Simulation summary

Within Boltzmann equation in r²SCAN+U, ZnMn₃Al₈O₁₆ (P4̄m2, tetragonal) (temperature: 300) (remark: without scattering by spins) is found to have a directionally averaged κL at 300 K (BTE, r2SCAN+U) of 18.27 W/m-K, a lowest directional κL at 300 K (r²SCAN+U) of 18.1 W/m-K and a ratio of maximum to minimum directional lattice thermal conductivity at 300 K from the Boltzmann transport equation with r2SCAN+U of 1.02.
Ca4PbTeSe4 (I4/m) was studied in DFT-PBEsol (remark: without LO-TO splitting), where its highest optical phonon frequency at Γ equals 200 cm^-1.